Calculations on Ca4Ru6O19 [I23] with r2SCAN shifted to the HSE06 gap yield a coefficient of direct absorption for 589 nm light of 13 per μm and an ideal solar conversion efficiency of a 0.5 micron thick PV cell without phonon-assisted absorption of 26.9 %.
Calculations on cesium hexachloropalladate [Fm-3m] with r2SCAN+rVV10 shifted to the HSE06 gap yield a coefficient of direct absorption for 589 nm light of 0.00 per μm and an ideal solar conversion efficiency of a 0.5 micron thick PV cell without phonon-assisted absorption of 5.2 %.